With DFT (r2SCAN), we obtain for Cu3Ta7O19 (space group P63/m, No. 176) a cell volume of 679.2 Å³ and a number of formula units Z of 2.
Calculations on ScZrGa4 (space group F-43m, No. 216) with r2SCAN+SOC yield a cell volume (24 atoms) of 409.5 Å³ and a volume per atom of 17.06 Å³.
With DFT (r2SCAN), we obtain for zincblende beryllium polonide (space group F-43m, No. 216) a cell volume of 202.3 Å³ and a number of formula units Z of 4.
Calculations on tetragonal platinum(II) sulfide with DFT (r2SCAN) yield a cell volume (4 atoms) of 74.70 Å³.